| compound | symmetry | method | remark | mixing enthalpy with respect to I4/mmm Rb₂PdH₂ and I4/mmm K₂PdH₂ [meV/atom] |
|---|---|---|---|---|
| KRb₃Pd₂H₄ | No. 38 | rev-vdW-DF2 | doubtful: it includes the strain energy of another functional's geometry | 3.989 |